Calculated properties

Formula	Symmetry	System	Method	Remark	Result
Ba6Sb3O2	I4/mmm	-	r²SCAN+rVV10	-	cell volume per atom 35.3 Å³ per atom
BeCdHgZnS4	Pm	-	r2SCAN	-	bulk modulus 71 GPa
Ba2CuMgSb2F14	P-1	-	r2SCAN	-	hull distance 78 meV/atom; cohesive energy (E_coh) 4.42 eV per atom; ρ 4.76 g cm⁻³; formation energy with SOC -3.060 eV per atom
InAsO4	I-4	-	HSE06	-	cell volume per atom 19.9 Å³ per atom
pseudowollastonite (CaSiO3)	C2/c	-	r2SCAN	-	Ca RMS displacement per axis at 298 K 0.092 Å; Si RMS displacement per axis at 298 K 0.072 Å; O RMS displacement per axis at 298 K 0.101 Å
Ba-Ca-Ir compound BaCa3Ir	Pm-3m	-	r2SCAN	-	log-log slope of magnetic moment versus volume 0.37; bulk modulus under hydrostatic loading 30.5 GPa
K3LaBi2S6 (potassium lanthanum bismuth sulfide)	C2/m	-	r²SCAN+rVV10 shifted to the HSE06 gap	-	static refractive index n(0) 2.52; ion-clamped dielectric constant 6.34; optical constant n at 589 nm 2.73; birefringence Δn at long wavelengths 0.202; 589 nm birefringence 0.273; V_d 9.4
Sm2Mo2C3 (samarium molybdenum carbide)	C2/m	-	r2SCAN	-	bulk modulus 159 GPa
LiAgNp2O2Te2	P-4m2	-	HSE06	-	calculated electronic band gap 2.38 eV
Na5InO4 (sodium indium oxide)	Pmmn	-	r2SCAN	-	cell volume per atom 15.2 Å³ per atom
Ca6HfO8 (calcium hafnium oxide)	Fm-3m	hafnium interstitial (Hf_i)	HSE06	further charges may be stable	(0/-) thermodynamic transition level above the valence band edge 5.71 eV; (0/-) thermodynamic transition level below the conduction band edge 0.14 eV
Ti-Co-Rh compound Ti6CoRh	I4/mmm	-	r2SCAN	-	mean Bader atomic volume of titanium 14.1 Å³; mean Bader atomic volume of cobalt 17.3 Å³; mean Bader atomic volume of rhodium 22.3 Å³